Simulation summary

r2SCAN+rVV10 gives a-(TiO2)0.942(Nb2O5)0.058 (remark: a learned potential made the glass; this method failed its lab check; its conductivities tend to be low) a harmonic (Allen-Feldman) thermal conductivity at 100 K of 0.519 W/mK, a harmonic (Allen-Feldman) thermal conductivity at 150 K of 0.755 W/mK, a harmonic (Allen-Feldman) thermal conductivity at 200 K of 0.926 W/mK, a harmonic (Allen-Feldman) thermal conductivity at 250 K of 1.05 W/mK, a harmonic (Allen-Feldman) thermal conductivity at 400 K of 1.25 W/mK and a harmonic (Allen-Feldman) thermal conductivity at 500 K of 1.32 W/mK.
r2SCAN+rVV10 gives amorphous C45N23Si17H15 at 3.127 g/cm³ (remark: a learned potential made the glass; the glass is under strong stress; the alloy has partly unmixed; this method failed its lab check; its conductivities tend to be low) a harmonic (Allen-Feldman) thermal conductivity at 100 K of 0.452 W/mK, a harmonic (Allen-Feldman) thermal conductivity at 150 K of 0.787 W/mK, a harmonic (Allen-Feldman) thermal conductivity at 200 K of 1.07 W/mK, a harmonic (Allen-Feldman) thermal conductivity at 250 K of 1.31 W/mK, a harmonic (Allen-Feldman) thermal conductivity at 400 K of 1.75 W/mK and a harmonic (Allen-Feldman) thermal conductivity at 500 K of 1.91 W/mK.